Calculated properties

| compound | symmetry | system | method | remark | result |
|---|---|---|---|---|---|
| hexagonal ordered CaAs<sub>0.5</sub>P<sub>0.5</sub> | P-6m2 | - | HSE06 | - | calculated smallest valence-to-conduction band separation at the same k-point 0.58 eV; calculated band-gap energy (incl. SOC) 0.52 eV; calculated min. direct gap (incl. SOC) 0.52 eV |
| RaFe2AmO5 | P4/nmm | - | HSE06 | - | largest sphere-integrated Am moment magnitude 5.56 Bohr magnetons; largest sphere-integrated Fe moment magnitude 3.78 Bohr magnetons; largest sphere-integrated O moment magnitude 0.21 Bohr magnetons |
| triclinic Ba<sub>6</sub>Sr<sub>7</sub>Hg(O<sub>2</sub>)<sub>14</sub> | P-1 | - | r²SCAN | - | crystal density 5.28 g/cc; cohesive energy (E<sub>coh</sub>) 4.41 eV/atom |
| MoCrMnGa | F-43m | - | r2SCAN with spin–orbit coupling | - | μ₀M_spin 1.04 T |
| rhombohedral ordered CdS<sub>0.25</sub>Se<sub>0.5</sub>Te<sub>0.25</sub> | R3m | - | HISS | - | calculated E<sub>g</sub>^dir 1.174 eV; directionally averaged hole effective mass (harmonic mean) 0.329 m₀ |
| tetragonal CaB<sub>2</sub>C<sub>2</sub> | P4/mbm | - | HSE06 | - | calculated band gap 0.00 eV |
| orthorhombic YFe<sub>2</sub>SiC | Cmcm | - | r²SCAN | - | largest atomic magnetic moment 1.85 Bohr magnetons; magnetic polarization J 0.00 T; abs(P(E<sub>F</sub>)) 0.00 %; energy gain of the FM state over the most stable alternative spin configuration -119 meV per magnetic atom |
| ZrO2 | Pca21 | interstitial Fe, in the growth that favours it most | r2SCAN with HSE06 band edges | further charges may be stable | E<sub>f</sub>(q = +4, E<sub>F</sub> = E<sub>VBM</sub>) -5.88 eV; E<sub>f</sub>(q = +3, E<sub>F</sub> = E<sub>VBM</sub>) -4.74 eV; E<sub>f</sub>(q = +2, E<sub>F</sub> = E<sub>VBM</sub>) -2.60 eV; E<sub>f</sub>(q = 0, E<sub>F</sub> = E<sub>VBM</sub>) 4.33 eV; E<sub>f</sub>(q = -1, E<sub>F</sub> = E<sub>VBM</sub>) 8.52 eV |
| tetragonal LaMn<sub>12</sub> | I4/mmm | - | HSE06 | doubtful: it includes the strain energy of another functional's geometry | E<sub>f</sub> 0.46 eV/atom |
| Ti6NbMn2 | C2/m | - | r²SCAN | - | number of electrons in occupied 3d states per Ti atom 2.9; E<sub>F</sub>-referenced center of mass of the occupied Ti 3d partial DOS -1.47 eV; number of electrons in occupied 4d states per Nb atom 4.4; E<sub>F</sub>-referenced center of mass of the occupied Nb 4d partial DOS -2.11 eV; number of electrons in occupied 3d states per Mn atom 6.0; E<sub>F</sub>-referenced center of mass of the occupied Mn 3d partial DOS -1.57 eV |
| MgSnF4 | P-1 | - | r²SCAN | - | convex hull distance ΔE<sub>hull</sub> 27 meV atom⁻¹; cohesive energy (E<sub>coh</sub>) 4.51 eV/atom; crystal density 4.54 g/cc; formation energy with SOC -3.088 eV/atom |
| YSc2SiC | P4/mmm | - | r²SCAN | - | σ<sub>abs</sub>/V for a small spherical nanoparticle in water at λ = 400–700 nm 12 μm²/μm³; σ<sub>abs</sub>/V for a small spherical nanoparticle in water at λ = 700–1350 nm 4.7 μm²/μm³ |